Computed values

Within DFT (r2SCAN), tetragonal NaLi₂Sb (space group #119) is found to have an ε_inf of 8.11, a frequency of the lowest Γ-point optical mode of 49 cm⁻¹, a highest Γ-point phonon frequency including LO–TO splitting of 357 cm⁻¹ and a mean infrared-active phonon frequency of 69 cm⁻¹. orthorhombic LiMgVO₄ (space group #63) was studied in DFT (r2SCAN), where its ε_inf equals 3.41, its minimum optical vibrational frequency equals 116 cm⁻¹, its highest Γ-point phonon frequency including LO–TO splitting equals 985 cm⁻¹ and its 1/ε∞ − 1/ε_0 equals 0.181.